AlWB$_{4}$ [Immm] | DFT-r2SCAN | single-crystal elastic constant C44 148 GPa | single-crystal elastic constant C55 101 GPa | single-crystal elastic constant C66 176 GPa
monoclinic strontium zinc tungstate, valence-band holes | HSE06+SOC | maximum PF/τ at 300 K 34 ×10¹⁰ W/(m K² s) | maximum PF/τ at 600 K 56 ×10¹⁰ W/(m K² s) | maximum PF/τ at 900 K 61 ×10¹⁰ W/(m K² s)
SnBeAg$_{2}$Se$_{4}$ [I$\bar{4}$] | r2SCAN+rVV10 | bulk modulus K 59 GPa
ZrTe$_{5}$ (zirconium pentatelluride) [Cm] | HSE06+SOC | intrinsic Seebeck coefficient at 300 K 68 μV/K | intrinsic Seebeck coefficient at 600 K 38 μV/K | intrinsic Seebeck coefficient at 900 K 28 μV/K
CuBC$_{4}$N$_{4}$ (copper(I) tetracyanoborate) [P$\bar{4}$3m] | DFT-r2SCAN | lowest zone-center optical phonon frequency (negative if imaginary) 82.66 1/cm | ε$_{∞}$ (isotropic average) 3.121 | mean long-wavelength refractive index 1.766 | birefringence (n$_{e}$ − n$_{o}$) 0.000
VP$_{4}$O$_{12}$ [P2$_{1}$] | r2SCAN+U | single-crystal elastic constant C44 20.4 GPa | single-crystal elastic constant C55 23.7 GPa | single-crystal elastic constant C66 31.7 GPa | single-crystal elastic constant C15 16.7 GPa | single-crystal elastic constant C25 -3.0 GPa | single-crystal elastic constant C35 9.5 GPa
PuPaCdO$_{6}$ [P4$_{2}$nm] | r2SCAN+U | magnetic polarization J 0.26 T
SnNi$_{2}$Te$_{2}$ [P6$_{3}$/mmc] | r2SCAN+rVV10 | reflectivity at 450 nm 53 % | reflectivity at 550 nm 52 % | reflectivity at 633 nm 47 % | reflectivity at 650 nm 48 %
YPSe$_{3}$S [P$\bar{1}$], small hole polaron | r2SCAN+rVV10 | trapping energy 0.25 eV | level energy relative to the VBM (E − E$_{VBM}$) 0.81 eV | lattice deformation energy 0.56 eV
amorphous Ga90Hf10 oxide | r2SCAN+rVV10 (remark: a learned potential made the glass) | volumetric mass density 5.764 g/cc | Young modulus 121.469 GPa | cation coordination number (mean) 4.842 | mean bond distance 1.926 angstrom | energy of formation -2.194 eV/atom
Sn$_{2}$PtFeTa$_{2}$ [I$\bar{4}$2d] | DFT-r2SCAN | effective mass of electrons in the (001) plane 0.35 mₑ | electron m* (∥ c) 0.38 mₑ
NbMnO$_{3}$ [P$\bar{1}$] | r2SCAN+U | shear modulus G 59.0 GPa | Young modulus 158 GPa | negative ratio of transverse to axial strain 0.34 | ρ$_{calc}$ 5.53 g/cc | inverse volume compressibility 159 GPa | universal anisotropic index 0.71
C$_{18}$H$_{14}$Cl$_{4}$N$_{2}$O$_{6}$ [P$\bar{1}$] | r2SCAN+rVV10 | energy above the convex hull 252 meV atom⁻¹ | cohesive energy (E$_{coh}$) 4.97 eV/atom | ρ$_{calc}$ 1.74 g/cc
LaSr$_{2}$O$_{3}$ [P$\bar{3}$m1] | DFT-r2SCAN | ρ$_{calc}$ 5.87 g/cc | ΔE vs. competing phases 52 meV atom⁻¹ | density of states at the Fermi energy 0.23 per eV per atom
ReWS$_{2}$Se$_{2}$ [P$\bar{6}$m2] | r2SCAN+D3(BJ) | N(E) within ~0.2 eV of E$_{F}$ 0.368 states/eV per atom
AuY$_{7}$Se$_{5}$ [Cmcm] | r2SCAN+rVV10 | E$_{form}$ -1.7 eV/atom
Pt$_{2}$CeGeSi [P4/nmm] | DFT-r2SCAN | Ge 4s orbital occupancy per atom 1.4 | centre of gravity of the occupied Ge 4s states with respect to the Fermi energy -9.16 eV | Ge 4p orbital occupancy per atom 2.7 | centre of gravity of the occupied Ge 4p states with respect to the Fermi energy -3.92 eV | Si 3p orbital occupancy per atom 2.8 | centre of gravity of the occupied Si 3p states with respect to the Fermi energy -4.07 eV
MgTe$_{2}$O$_{5}$ [Pbcn], magnesium vacancy defect (VMg), growth conditions giving the lowest defect formation energy | r2SCAN with HSE06 band edges | defect formation enthalpy with the Fermi energy at midgap 0.58 eV
Sn$_{2}$Ir$_{4}$CaSb$_{10}$ [P1] | DFT-HSE06 | theoretical electronic band gap 0.3 eV
amorphous W56N39Pd5 | DFT-r2SCAN (remark: a learned potential made the glass; not converged) | thermoelectric power (TEP) at 300 K -4.2 μV/K
2H-TaS2 [P63/mmc] | DFT (LDA) | theoretical electronic band gap 0.0 eV
Cu$_{2}$SrSe$_{4}$ [I4$_{1}$/a] | DFT-PBEsol | V/N 24 Å³/atom
CaGeSi [P2/m] | DFT-r2SCAN | product of resistivity and electron mean free path along the least favourable axis 85.1 ×10⁻¹⁶ Ω m²
H$_{3}$CdSI$_{3}$ [P1], 2D slab, 1 monolayer | PET-OMAD-S+D3(BJ) (machine-learned potential) | cleavage energy E$_{cl}$ 0.2 J m⁻²
Sc$_{2}$O$_{2}$Se [P6$_{3}$/mmc], calculated at 300 K | DFT-r2SCAN | third- to second-order force ratio F$_{3}$/F$_{2}$ in percent at classical thermal displacements 14 | percentage of the inverse lifetime of heat-carrying phonons due to four-phonon collisions 4 | coherences' conductivity κ$_{C}$ as a percentage of total lattice thermal conductivity 2
Np$_{2}$LiKBr$_{8}$ [P$\bar{1}$] | r2SCAN+rVV10 | net spin moment 0.7 μ_B/atom
niobium monoboride/beryllium telluride (110) | DFT-r2SCAN | interfacial energy 1.63 J m⁻²
BaSF [C2/m] | DFT-HSE06 | high-frequency dielectric constant 3.46 | index of refraction 1.86 | n$_{max}$ − n$_{min}$ 0.115 | sub-bandgap reflectance 0.090 | clamped-ion polarisability 7.36 Å³ per formula unit
Cu$_{3}$V [Fm$\bar{3}$m] | N12 | lowest zone-center optical phonon frequency (negative if imaginary) 182.4 1/cm
monoclinic HfO2 [P21/c], N on O's site next to interstitial F | DFT-HSE06 (remark: N_O–F_i(0) can rearrange into a lower defect; N_O–F_i can rearrange into a lower defect) | (0/-2) level relative to the valence band maximum 2.47 eV | (0/-2) level's depth below the conduction band minimum 3.22 eV
K$_{2}$OsBr$_{6}$ (potassium hexabromoosmate) [C2/m], (001) surface, 5.9 Å slab | vdW-DF-C09 | theoretical electronic band gap 0.0 eV
InPtRh$_{2}$Sc$_{4}$ [R$\bar{3}$m] | DFT-r2SCAN | DOS at E$_{F}$ 0.55 per eV per atom